DFT results

We ran r²SCAN on Mn₄HgGaC₂ in P-6m2 (ferromagnetic (11-20) planes stacked antiferromagnetically) and found that its average DOS within approximately ±0.4 eV of the Fermi level is 0.461 states/eV per atom, its largest on-site spin moment is 3.116 Bohr magnetons and its energy relative to the FM-initialized state is 61.92 meV per Mn atom.
We ran GGA-PBEsol on GdCoSi3 in Fmm2 and found that its average DOS within approximately ±0.4 eV of the Fermi level is 0.353 states/eV per atom, its DOS spin polarization near E_F is -12.40 % and its largest on-site spin moment is 6.917 Bohr magnetons.